First-principles data

intermetallic BaPt$_{2}$Cd$_{4}$ [P4$_{2}$/mnm, no. 136] by DFT-r2SCAN => hyperbolic bandwidth 0.00 eV, mean imaginary part of the interband dielectric function from 800 to 2500 nm 26
barium yttrium boride Ba$_{2}$YB$_{18}$ [P4/mmm, no. 123] by DFT-r2SCAN => hyperbolic bandwidth 0.26 eV, mean imaginary part of the interband dielectric function from 800 to 2500 nm 5.9
La2Pt4Ga3 [Cmce] by DFT-r2SCAN => hyperbolic bandwidth 0.00 eV, mean imaginary part of the interband dielectric function from 800 to 2500 nm 44
Y$_{2}$AsSe [I4$_{1}$/amd, no. 141] by DFT-r2SCAN => hyperbolic bandwidth 0.00 eV, mean imaginary part of the interband dielectric function from 800 to 2500 nm 4.2
intermetallic ScZnAl [P6$_{3}$/mmc, no. 194] by DFT-r2SCAN => hyperbolic bandwidth 0.00 eV, mean imaginary part of the interband dielectric function from 800 to 2500 nm 21
intermetallic CaSc$_{4}$Al$_{5}$ [P4/mmm, no. 123] by DFT-r2SCAN => hyperbolic bandwidth 0.00 eV, mean imaginary part of the interband dielectric function from 800 to 2500 nm 24
Co2AsTe [P-6m2] by DFT-r2SCAN => hyperbolic bandwidth 0.00 eV, mean imaginary part of the interband dielectric function from 800 to 2500 nm 43
magnesium nickel germanide MgNi$_{3}$Ge$_{2}$ [P6$_{3}$/mmc, no. 194] by DFT-r2SCAN => hyperbolic bandwidth 0.00 eV, mean imaginary part of the interband dielectric function from 800 to 2500 nm 28
Mg2NiAg [P4/mmm] by DFT-r2SCAN => hyperbolic bandwidth 0.00 eV, mean imaginary part of the interband dielectric function from 800 to 2500 nm 25
lithium platinum silicide Li$_{3}$Pt$_{2}$Si [I4$_{1}$/amd, no. 141] by DFT-r2SCAN => hyperbolic bandwidth 0.00 eV, mean imaginary part of the interband dielectric function from 800 to 2500 nm 41
SrNi4Ga2 [I4/mcm] by DFT-r2SCAN => hyperbolic bandwidth 0.00 eV, mean imaginary part of the interband dielectric function from 800 to 2500 nm 37
ytterbium copper tungsten oxide YbCuW$_{2}$O$_{8}$ [P2/c, no. 13] by DFT-r2SCAN => hyperbolic bandwidth 0.00 eV, mean imaginary part of the interband dielectric function from 800 to 2500 nm 0.45
Ba2RhPd3In4 [P-4m2] by DFT-r2SCAN => hyperbolic bandwidth 0.00 eV, mean imaginary part of the interband dielectric function from 800 to 2500 nm 39
BaNi5Sb2 [Immm] by DFT-r2SCAN => hyperbolic bandwidth 0.00 eV, mean imaginary part of the interband dielectric function from 800 to 2500 nm 38
hafnium zirconium nitride HfZr$_{5}$N$_{5}$ [C2/m, no. 12] by DFT-r2SCAN => hyperbolic bandwidth 0.00 eV, mean imaginary part of the interband dielectric function from 800 to 2500 nm 39
intermetallic ZnGa$_{3}$Al$_{3}$ [P6$_{3}$/m, no. 176] by DFT-r2SCAN => hyperbolic bandwidth 0.00 eV, mean imaginary part of the interband dielectric function from 800 to 2500 nm 99